Simulation summary

Mo5Re intermetallic [No. 12] / GGA-PBEsol / cell volume V: 182.7 Å³ / number of formula units Z: 2
silver bismuthate [No. 12] / r²SCAN / unit cell volume: 306.0 Å³ / number of atoms in the cell: 20 / volume per atom: 15.30 Å³
Sr2Rh2Ni intermetallic [No. 71] / GGA-PBEsol / volume of the unit cell (10 atoms): 210.2 Å³
indium aluminum phosphide (InAl2P3) [No. 36] / HSEsol / unit cell volume: 520.1 Å³ / number of atoms in the cell: 24
ZrHfBr4Cl4 [No. 3] / PBE+D3(BJ) / unit cell volume: 300.5 Å³ / number of atoms in the cell: 10 / volume per atom: 30.05 Å³
TaNb2Au intermetallic [No. 65] / r²SCAN / unit cell volume (Z = 2): 141.8 Å³
anti-K2NiF4-type Sr4Sb2O / GGA-PBEsol / unit-cell volume (Z = 2): 414.8 Å³
HfCS [No. 164] / r2SCAN+rVV10 / conventional cell volume: 102.9 Å³ / number of atoms in the cell: 6
calcium nitride chloride [No. 164] / PET-MAD-S 1.6+D3(BJ) (machine-learned potential) / cell volume: 74.86 Å³ / number of atoms in the cell: 4
TiSi4C5 [P3m1] / LDA / unit cell volume (10 atoms): 106.8 Å³
Ir3Co2Al5 intermetallic [No. 12] / GGA-PBE / volume of the unit cell (20 atoms): 260.0 Å³
Pb(SCN)Cl [Pnma] / r2SCAN+rVV10 / conventional cell volume (20 atoms): 409.0 Å³